Simulation summary

* Zr3LiSbTe3 (P2_1/m): r2SCAN+rVV10 unit cell volume 429.8 Å³, number of atoms in the cell 16, volume per atom 26.86 Å³
* InSc5N6 (P2/m): PBEsol volume of the conventional unit cell 136.5 Å³, number of formula units Z 1
* AlPt2V (Fm-3m): OFR2 cell volume 233.9 Å³, number of formula units Z 4
* In6N5P (P3m1): r²SCAN volume of the conventional unit cell (12 atoms) 204.7 Å³, volume per atom 17.06 Å³
* GaBa2SbO6 (Fm-3m): PET-OMAD-S (machine-learned potential) unit cell volume 523.0 Å³, number of formula units Z 4
* CrRuSbO7 (Pc): r2SCAN+U+rVV10 cell volume V (Z = 4) 424.8 Å³, volume per atom 10.62 Å³
* Nb15Si4N21 (P3m1): r²SCAN unit cell volume (Z = 1) 432.0 Å³
* hafnium germanate (C2): r²SCAN unit-cell volume (144 atoms) 1495 Å³, volume per atom 10.38 Å³